Calculated properties

Calculations on monoclinic ScTi2O5 (space group Cc) with r2SCAN+U yield a band-gap shift per unit pressure of -13.9 meV/GPa, a computed change in band gap per unit volumetric strain of 2.59 eV, a computed dE_g^dir/d ln V of 2.65 eV, a volume dependence of the magnetic moment, ∂ln m/∂ln V of -0.01 and a bulk modulus of elasticity of 186 GPa.
Calculations on monoclinic Mn3Si3O10 (space group C2/c) with r2SCAN+U yield a band-gap shift per unit pressure of 14.8 meV/GPa, a computed change in band gap per unit volumetric strain of -1.01 eV, a computed dE_g^dir/d ln V of -0.97 eV, a volume dependence of the magnetic moment, ∂ln m/∂ln V of 0.07 and a bulk modulus of elasticity of 67.7 GPa.
With r2SCAN+rVV10, we obtain for monoclinic NH4BAsO4F (space group Cc) a band-gap shift per unit pressure of 60.9 meV/GPa, a computed change in band gap per unit volumetric strain of -2.38 eV, a computed dE_g^dir/d ln V of -2.38 eV and a bulk modulus of elasticity of 39.2 GPa.
Calculations on orthorhombic Sr2MgS3 (space group Pnma) with r2SCAN yield a band-gap shift per unit pressure of -37.2 meV/GPa, a computed change in band gap per unit volumetric strain of 1.84 eV, a computed dE_g^dir/d ln V of 1.84 eV and a bulk modulus of elasticity of 49.5 GPa.
Calculations on AlPSe (space group P21/m) with r2SCAN+rVV10 yield a band-gap shift per unit pressure of -7.8 meV/GPa, a computed change in band gap per unit volumetric strain of 0.13 eV, a computed dE_g^dir/d ln V of 0.07 eV and a bulk modulus of elasticity of 16.8 GPa.
Calculations on triclinic CuTiO3 (space group P-1) with r2SCAN yield a band-gap shift per unit pressure of 5.4 meV/GPa, a computed change in band gap per unit volumetric strain of -0.51 eV, a volume dependence of the magnetic moment, ∂ln m/∂ln V of 0.20 and a bulk modulus of elasticity of 93.7 GPa.
Calculations on BiInS (space group C2/m) with r2SCAN+rVV10 yield a band-gap shift per unit pressure of -143 meV/GPa, a computed change in band gap per unit volumetric strain of 2.42 eV, a computed dE_g^dir/d ln V of 2.37 eV and a bulk modulus of elasticity of 16.9 GPa.
With r2SCAN, we obtain for trigonal LaGa(PO4)2 (space group P-3) a band-gap shift per unit pressure of 54.6 meV/GPa, a computed change in band gap per unit volumetric strain of -3.82 eV, a computed dE_g^dir/d ln V of -4.17 eV and a bulk modulus of elasticity of 70.0 GPa.
With r2SCAN, we obtain for Ba2ErRuO6 (space group Fm-3m) (remark: 4f levels left out; 4f moments left out) a band-gap shift per unit pressure of -9.2 meV/GPa, a computed change in band gap per unit volumetric strain of 1.42 eV, a computed dE_g^dir/d ln V of 1.22 eV, a volume dependence of the magnetic moment, ∂ln m/∂ln V of 0.16 and a bulk modulus of elasticity of 154 GPa.
Calculations on CaY2F8 (space group Cm) with r2SCAN yield a band-gap shift per unit pressure of 34.6 meV/GPa, a computed change in band gap per unit volumetric strain of -2.68 eV, a computed dE_g^dir/d ln V of -1.56 eV and a bulk modulus of elasticity of 77.5 GPa.
Calculations on NiCo2AsO6 (space group R3) with r2SCAN+U yield a band-gap shift per unit pressure of 1.4 meV/GPa, a computed change in band gap per unit volumetric strain of -0.28 eV, a computed dE_g^dir/d ln V of -0.32 eV, a volume dependence of the magnetic moment, ∂ln m/∂ln V of 0.64 and a bulk modulus of elasticity of 204 GPa.
Calculations on monoclinic CaMg4S5 (space group C2/m) with r2SCAN yield a band-gap shift per unit pressure of -28.2 meV/GPa, a computed change in band gap per unit volumetric strain of 2.10 eV and a bulk modulus of elasticity of 74.2 GPa.